At the r2SCAN meta-GGA level, Ba<sub>2</sub>Ru<sub>2</sub>Cu<sub>4</sub>As<sub>3</sub>P<sub>2</sub> (space group I4/mmm) shows a cell volume V (Z = 2) of 500.0 Å³.